Simulation summary

## monoclinic Sr$_{2}$H$_{4}$SeS$_{3}$ in Cm
HSE06+D3(BJ) results
orientationally averaged effective hole mass (harmonic average): 0.834 m_0
Γ-point frequency of the computational cell's topmost phonon branch: 2713 cm⁻¹
energy relative to the composition-weighted average of SrH$_{2}$S$_{2}$ and SrH$_{2}$Se$_{2}$ in their P$\bar{3}$m1 forms: 1.350 meV/atom

## trigonal V$_{2}$LiNaS$_{4}$ in P$\bar{3}$m1, on the lattice of NaLiTa2S4
TM results
orientationally averaged effective hole mass (harmonic average): 1.109 m_0

## trigonal BaCa$_{2}$Te$_{3}$ in P$\bar{3}$m1
r²SCAN results
orientationally averaged effective hole mass (harmonic average): 0.391 m_0

## chalcopyrite ZnGeP$_{2}$ in I$\bar{4}$2d, -0.5% biaxial strain in the (110) plane
GAM results
orientationally averaged effective hole mass (harmonic average): 0.265 m_0
total energy per atom referenced to zero strain: 0.629 meV/atom
direction-averaged in-plane stress σ$_{ip}$ (positive for tension): -0.877 GPa
experimental value: unstrained ZnGeP2 (chalcopyrite, I-42d): hole mass 0.5 m_e

## monoclinic C$_{10}$H$_{24}$P$_{2}$O$_{4}$ in C2/m
DFT-LDA results
remark: doubtful
orientationally averaged effective hole mass (harmonic average): 3.154 m_0

## cubic Ga$_{2}$BaO$_{4}$ in Fd$\bar{3}$m
GGA-PBEsol results
orientationally averaged effective hole mass (harmonic average): 1.834 m_0
G$_{VRH}$: 19.80 GPa
Hill Young's modulus E$_{H}$: 56.64 GPa
elastic stiffness c11: 141.4 GPa
elastic stiffness c12: 131.6 GPa
elastic stiffness c44: 45.09 GPa

## tetragonal Sn$_{5}$Ge$_{3}$O$_{8}$ in I4mm
TM results
orientationally averaged effective hole mass (harmonic average): 1.163 m_0
median optical transition energy E$_{med}$: 4.365 eV

## orthorhombic PdRb$_{2}$O$_{2}$ in Immm
GGA-PBEsol results
orientationally averaged effective hole mass (harmonic average): 1.619 m_0
G$_{VRH}$: 25.32 GPa
Hill Young's modulus E$_{H}$: 66.42 GPa
Poisson's ratio (Hill): 0.311
polycrystalline longitudinal sound velocity: 3.966 km s⁻¹

## monoclinic C$_{34}$H$_{16}$ in P2$_{1}$/c, -2.25% biaxial strain in the (001) plane
PBEsol+D3(BJ) results
orientationally averaged effective hole mass (harmonic average): 2.866 m_0

## rhombohedral WCl$_{6}$ in R$\bar{3}$, at 3 GPa
rev-vdW-DF2 results
orientationally averaged effective hole mass (harmonic average): 0.656 m_0

## KAgReBr3Cl3 in P1
GGA-PBEsol results
remark: doubtful
orientationally averaged effective hole mass (harmonic average): 2.396 m_0

## rhombohedral CdK$_{4}$As$_{2}$ in R$\bar{3}$m, at 2 GPa
optB88-vdW results
orientationally averaged effective hole mass (harmonic average): 1.974 m_0

## monoclinic TlLiO in C2/m
r²SCAN results
orientationally averaged effective hole mass (harmonic average): 0.688 m_0

## triclinic C$_{8}$H$_{6}$I$_{4}$ in P$\bar{1}$
r2SCAN+D3(BJ) results
orientationally averaged effective hole mass (harmonic average): 1.203 m_0

## skippenite (Bi$_{2}$Se$_{2}$Te)
r2SCAN+D3(BJ) results
orientationally averaged effective hole mass (harmonic average): 0.304 m_0
median optical transition energy E$_{med}$: 2.483 eV

## monoclinic CaGe$_{2}$O$_{5}$, at 12 GPa
MVS results
orientationally averaged effective hole mass (harmonic average): 2.611 m_0

## monoclinic C$_{3}$IN in P2$_{1}$/m, on the lattice of C3BrN
r²SCAN results
remark: doubtful
orientationally averaged effective hole mass (harmonic average): 1.688 m_0

## trigonal IrKS$_{2}$ in P$\bar{3}$m1
GGA-PBEsol results
orientationally averaged effective hole mass (harmonic average): 0.905 m_0
G$_{VRH}$: 41.54 GPa
Hill Young's modulus E$_{H}$: 105.7 GPa
elastic stiffness c11: 165.6 GPa
elastic stiffness c12: 58.89 GPa

## monoclinic C$_{3}$F$_{3}$BrN$_{2}$S$_{3}$ in P2$_{1}$/m, on the lattice of C3H3BrN2S3
DFT-LDA results
remark: doubtful
orientationally averaged effective hole mass (harmonic average): 1.940 m_0

## rhombohedral Ag$_{2}$KPCl$_{6}$ in R3, +3% biaxial strain in the (0001) plane
HSE results
remark: doubtful
orientationally averaged effective hole mass (harmonic average): 2.050 m_0

## cubic Cu$_{2}$TlRbH$_{4}$ in F$\bar{4}$3m, on the lattice of RbKCu2H4
GGA-PBEsol results
remark: doubtful
orientationally averaged effective hole mass (harmonic average): 0.389 m_0

## monoclinic Sn$_{2}$H$_{2}$Cl$_{4}$ in P2$_{1}$/c, at 1.5 GPa
GLLB-SC results
orientationally averaged effective hole mass (harmonic average): 1.516 m_0

## rhombohedral CdPb$_{4}$Se$_{2}$Te$_{3}$ in R3m
r2SCAN+rVV10 results
orientationally averaged effective hole mass (harmonic average): 0.221 m_0

## rhombohedral NaClF$_{6}$ in R$\bar{3}$
GGA-PBEsol results
orientationally averaged effective hole mass (harmonic average): 1.607 m_0
median optical transition energy E$_{med}$: 5.663 eV